Computed values

| formula | space group | theory | remark | result |
|---|---|---|---|---|
| S3SeSnTi | P3m1, trigonal | rev-vdW-DF2 | - | cell volume 130.6 Å³; number of atoms in the cell 6 |
| GeI2Sb | P-3m1, trigonal | r²SCAN+rVV10 | - | cell volume (16 atoms) 566.6 Å³; volume per atom 35.41 Å³ |
| Au3BiKNa2Sb | R3m, rhombohedral | WC | - | cell volume (hexagonal axes, Z = 3) 626.4 Å³; volume per atom 26.10 Å³ |
| AgK2NbS4 | Fddd, orthorhombic | SevenNet-l3i5 (machine-learned potential) | - | cell volume 1868 Å³; number of formula units Z 8 |
| Te2TlY | R-3m, rhombohedral | PET-MAD-S 1.6 (machine-learned potential) | - | cell volume (hexagonal axes) 417.8 Å³; number of formula units Z 3; volume per atom 34.81 Å³ |
| Cs2NaBiCl6 | Fm-3m | revTPSS | - | cell volume 1324 Å³; number of formula units Z 4; volume per atom 33.10 Å³ |
| cubic calcium titanium oxide | - | PET-OMat-S (machine-learned potential) | - | cell volume 58.78 Å³; number of formula units Z 1 |
| ordered In0.5Ga0.5Sb | P3m1, trigonal | DFT (PBEsol) | - | cell volume (4 atoms) 126.2 Å³ |
| BiLaO6Ra2 | C2/m, monoclinic | DFT (PBEsol) | - | cell volume (Z = 2) 345.4 Å³ |
| CaTlSn4 | Immm | PET-OMat-S (machine-learned potential) | doubtful: it relaxed to a cell whose proportions differ from the given one's by over 8% | cell volume (Z = 2) 346.6 Å³ |
| AlAs3Ni12 | P4/mmm, tetragonal | HSE06 hybrid DFT | - | cell volume 176.3 Å³; number of atoms in the cell 16 |
| AgCu3Al3 | R3m | r2SCAN meta-GGA | - | cell volume (hexagonal axes) 295.8 Å³; number of atoms in the cell 21 |
| GeSn | I-4m2, tetragonal | DFT (PBEsol) | - | cell volume 90.04 Å³; number of formula units Z 2; volume per atom 22.51 Å³ |
| FeNi3S4 | P-43m, cubic | optB88-vdW | - | cell volume (8 atoms) 133.9 Å³ |
| Ba6CuNi | P-31c, trigonal | DFT (PBEsol) | - | cell volume 733.8 Å³; number of atoms in the cell 16 |
| Bi2InK3S6 | C2/m, monoclinic | r²SCAN+rVV10 | - | cell volume 619.4 Å³; number of atoms in the cell 24 |
| AlEu | Pmmn, orthorhombic | r2SCAN meta-GGA | - | cell volume 534.2 Å³; number of formula units Z 10 |
| AsSc2Se | P6_3/mmc, hexagonal | PET-OMat-S (machine-learned potential) | - | cell volume (8 atoms) 166.7 Å³ |
| In4Au4BiSb3 | P-43m | DFT-LDA | - | cell volume (12 atoms) 296.0 Å³; volume per atom 24.66 Å³ |
| NaCl-type potassium iodide | - | DFT (PBE) | - | cell volume (Z = 4) 369.9 Å³ |
| Y2Co3P4 | P-4m2 | r2SCAN meta-GGA | - | cell volume (9 atoms) 133.7 Å³ |
| InMoO4 | I4_1md, tetragonal | DFT (PBEsol) | - | cell volume (Z = 4) 287.4 Å³; volume per atom 11.97 Å³ |
| GeSi | R-3m, rhombohedral | MS2 | - | cell volume (hexagonal axes) 256.6 Å³; number of formula units Z 6 |
| Co3Ge | Pm-3m, cubic | HSE06 hybrid DFT | doubtful | cell volume (Z = 1) 49.04 Å³ |